When a statistically disordered mixed crystal of CdSn₀.₁Si₀.₉P₂ (I4̄2d) is calculated with HSE06 hybrid DFT, the computed band gap including spin-orbit coupling is 1.96 eV.
When monoclinic V₅W₂Mo₄ (C2/m) is calculated with r2SCAN meta-GGA, the computed band gap including spin-orbit coupling is 0.00 eV.
When Ca2Au4Ga3Sn (P-4m2) is calculated with r2SCAN meta-GGA, the computed band gap including spin-orbit coupling is 0.00 eV.
We ran r2SCAN meta-GGA on MgHfIr2 (P4/mmm) and found that its computed band gap including spin-orbit coupling is 0.00 eV.
When rhombohedral La₂Rh₃Pt (R3̄m) is calculated with r2SCAN meta-GGA, the computed band gap including spin-orbit coupling is 0.00 eV.
We ran r²SCAN+rVV10 on monoclinic Sc₄Bi₂SbAs (P2/m) and found that its computed band gap including spin-orbit coupling is 0.00 eV.
When orthorhombic NiPt₅Al₂ (Pbam) is calculated with r2SCAN meta-GGA, the computed band gap including spin-orbit coupling is 0.00 eV.
We ran HSE06 hybrid DFT on rhombohedral Ca₂Au₉Bi (R3̄m) and found that its computed band gap including spin-orbit coupling is 0.00 eV.
We ran r²SCAN+rVV10 on trigonal HfZr₃Bi₂Sb₂ (P3m1) and found that its computed band gap including spin-orbit coupling is 0.00 eV.
When monoclinic RbPdTe (C2/m) is calculated with HSE06 hybrid DFT, the computed band gap including spin-orbit coupling is 0.00 eV.
We ran HSE06 hybrid DFT on monoclinic Ca₂GaBiAs (P2₁/m) and found that its computed band gap including spin-orbit coupling is 0.00 eV.
We ran HSE06 hybrid DFT on a statistically disordered mixed crystal of (Zn₀.₆₂₅Mg₀.₃₇₅)₂PN₃ (Cmc2₁) and found that its computed band gap including spin-orbit coupling is 4.48 eV, its smallest direct gap among the calculated k-points is 5.40 eV and its computed band-gap bowing is 0.37 eV.
We ran HSE06 hybrid DFT on hexagonal CaAl₉ZrO₁₅(BO₃) (P6₃/m) and found that its computed band gap including spin-orbit coupling is 6.68 eV.
When TlAl7P8S32 (I-4) is calculated with HSE06+D3, the computed band gap including spin-orbit coupling is 3.06 eV, the density is 2.69 g/cm^3 and the energy above the lowest-energy combination of other phases is 23 meV atom⁻¹.
When triclinic Mg₁₅BeGe₈Si₈N₃₂ (P1) is calculated with r²SCANh, the computed band gap including spin-orbit coupling is 4.02 eV, the density is 3.88 g/cm^3 and the energy above the lowest-energy combination of other phases is 63 meV atom⁻¹.
We ran r2SCAN meta-GGA on trigonal Eu₂TlIn₃ (P3m1) and found that its computed band gap including spin-orbit coupling is 0.00 eV.
When Sr2Eu2SbAsO (I4mm) is calculated with r²SCAN+rVV10, the computed band gap including spin-orbit coupling is 0.00 eV.
When rhombohedral AcRhBr (R3̄m) is calculated with r²SCAN+rVV10, the computed band gap including spin-orbit coupling is 0.00 eV.
When monoclinic HgV₂Te₄ (C2/m) is calculated with r²SCAN+rVV10, the computed band gap including spin-orbit coupling is 0.00 eV.
We ran r²SCAN+rVV10 on orthorhombic Sc₂InTe₄ (Cmcm) and found that its computed band gap including spin-orbit coupling is 0.00 eV.
We ran HSE06 hybrid DFT on a statistically disordered mixed crystal of GaAlSb (Ga content 62.2%) (F4̄3m) and found that its computed band gap including spin-orbit coupling is 1.11 eV, its computed smallest direct gap is 1.33 eV and its computed band-gap bowing is 0.29 eV.
We ran r2SCAN meta-GGA on Ta6Mo5Pd (Immm) and found that its computed band gap including spin-orbit coupling is 0.00 eV.
When tetragonal La₂Au₂Sn (P4/mbm) is calculated with r2SCAN meta-GGA, the computed band gap including spin-orbit coupling is 0.00 eV.
When tetragonal K₈OsTa₇O₂₃N (P4mm) is calculated with r2SCAN meta-GGA, the computed band gap including spin-orbit coupling is 0.62 eV.